TaNb₂W₂Mo (Cmmm)
functional: PBEsol
volume of the conventional unit cell: 196.7 Å³
number of atoms in the cell: 12

Sn₃Sb₂Te₆ (Cmcm)
functional: r2SCAN+rVV10
unit cell volume (44 atoms): 1438 Å³
volume per atom: 32.69 Å³

C₈H₈CuN₄NaO₂Se₄ (P2₁/c)
functional: r2SCAN+rVV10
unit cell volume (56 atoms): 714.0 Å³

Al₂SbBi (I4̄2d)
functional: LDA
unit cell volume (16 atoms): 474.7 Å³

MgGe₂P₂Cl₂ (R3̄m)
functional: r2SCAN+rVV10
unit cell volume (hexagonal axes, Z = 3): 470.2 Å³
volume per atom: 22.39 Å³

Ta₁₂Sn₃Au (Fm3̄)
functional: HSE06
cell volume (Z = 4): 1174 Å³

Nb₂Mo (I4/mmm)
functional: r2SCAN
unit cell volume: 102.8 Å³
number of formula units Z: 2

TlPO₄ (Cmcm)
functional: PBEsol
unit cell volume (Z = 4): 315.9 Å³

α-quartz GeO₂ (P3₂21)
functional: PBEsol
cell volume (9 atoms): 122.8 Å³

ordered Mg₀.₂₅Cd₀.₇₅Se (C2/m)
functional: HSE06
unit cell volume (16 atoms): 358.1 Å³

NbCoSi (F4̄3m)
functional: PET-OMat-S (machine-learned potential)
unit cell volume (12 atoms): 179.9 Å³

RbTlPbO₂ (C2/m)
functional: r2SCAN+rVV10
volume of the conventional unit cell (20 atoms): 433.8 Å³
volume per atom: 21.69 Å³